First-principles data

Compound	Space group	Functional	Total spin moment [μB per formula unit]
rhombohedral Rb3(CO3)F	R-3c, #167	DFT (PBE)	0.00